{"formula": "SrTc2O8", "sg": "R-3", "case": "at 300 K", "xc": "r²SCAN", "CV [MJ/(m³ K)]": 1.89}
{"formula": "La2CrO6", "sg": "C2/c", "case": "at 300 K", "xc": "r²SCAN", "CV [MJ/(m³ K)]": 2.27}
{"formula": "GaTiF6", "sg": "P-1", "case": "at 600 K", "xc": "r²SCAN+U", "CV [MJ/(m³ K)]": 3.14}